Calculated properties

Rb₂HfI₅Br in I4mm, no. 107; r²SCAN+rVV10; ab-plane hole mass: 1.3 m₀; m*h,∥c: 0.70 m₀
C16H14IN5 in P21; r²SCAN+rVV10; hole effective mass along [010]: 6.7 m₀; hole eff. mass (4° from a): 9.4 m₀; hole effective mass at 4° from the c* axis: 41 m₀
CaLaAgS₃ in Pnma, no. 62; DFT (r2SCAN); m*h,∥c: 0.51 m₀; hole effective mass along [010]: 1.2 m₀; hole effective mass along [100]: 1.5 m₀
Li₂CrF₆ in P2₁/c, no. 14; r²SCAN+U; hole effective mass along [010]: 10 m₀; hole effective mass at 6° from the a* axis: 14 m₀; hole band mass in a direction inclined at 6° to [001]: 40 m₀
Na₂LiMnBr₆ in P1, no. 1; r²SCAN+U+rVV10; hole effective mass at 16° from [011̄]: 1.1 m₀; hole band mass in a direction inclined at 20° to [001]: 4.2 m₀; hole effective mass at 13° from the a* axis: 9.3 m₀
CaHfWO₆ in P3̄1c, no. 163; DFT (r2SCAN); ab-plane hole mass: 4.6 m₀; m*h,∥c: 5.4 m₀
CsRb₂Ag₃Sb₂ in R3̄m, no. 166; r²SCAN+rVV10; ab-plane hole mass: 1.0 m₀; m*h,∥c: 0.52 m₀
AlCrCl₆ in C2, no. 5; r²SCAN+U+rVV10; hole effective mass along [010]: 3.1 m₀; hole effective mass at 16° from the c* axis: 3.3 m₀; hole eff. mass (16° from a): 8.8 m₀
C8H18N4O5 in C2; r²SCAN+rVV10; m*h,∥c: 5.3 m₀; hole effective mass along [010]: 13 m₀; hole effective mass along [100]: 50 m₀
Cu₆NbVSe₈ in P4̄2m, no. 111; DFT (r2SCAN); ab-plane hole mass: 0.63 m₀; m*h,∥c: 1.7 m₀
CaCu2Si8O20 in P-421c; DFT (r2SCAN); ab-plane hole mass: 17 m₀; m*h,∥c: 17 m₀
RbKAgH₃ in P2₁/m, no. 11; DFT (r2SCAN); hole effective mass at 7° from the a* axis: 1.3 m₀; hole effective mass along [010]: 8.5 m₀; hole band mass in a direction inclined at 7° to [001]: 14 m₀
Li2YNpTe4 in P2/m; r²SCAN+rVV10; hole effective mass along [010]: 0.22 m₀; m*h,∥c: 3.9 m₀
Cs₂MnICl₆ in I4/mmm, no. 139; r²SCAN+U+rVV10; ab-plane hole mass: 0.80 m₀; m*h,∥c: 32 m₀
K₂CdGeSe₄ in I4̄, no. 82; r²SCAN+rVV10; ab-plane hole mass: 1.3 m₀; m*h,∥c: 0.50 m₀